Computed values

compound; space group; system; theory; result
radium hafnium selenide (RaHfSe3); P6_3/mmc, #194; start: HSE06; G0W0@HSE06 with spin-orbit coupling; "G0W0 class margin 0.75 eV; E_inv (G0W0, negative for inverted bands) 0.75 eV"
Mg3Sb2S; P-6m2; start: HSE06; G0W0@HSE06 with spin-orbit coupling; "G0W0 class margin 0.48 eV; E_inv (G0W0, negative for inverted bands) -1.06 eV; lasting inversion energy from one-shot GW -0.48 eV"